Within r2SCAN+U, WFeNaK₃O₈ (No. 156) is found to have a relative mass loss Δm/m_0 for the first O₂ release step of 2.4 %.